r2SCAN predicts that Nd₂MgIrO₆ (neodymium magnesium iridium oxide) in P2₁/c has an absolute local spin moment on Ir with SOC included and 4f moments omitted of 0.27 Bohr magnetons.